DFT results

Formula; Space group; Functional; Result
ZnPdSc; P-62m, hexagonal; DFT-r2SCAN; "volume of the unit cell 154.2 Å³; number of formula units Z 3"
Ti5B2Sb; I4/mcm, tetragonal; DFT-r2SCAN; "volume of the unit cell (Z = 4) 467.2 Å³; volume per atom 14.60 Å³"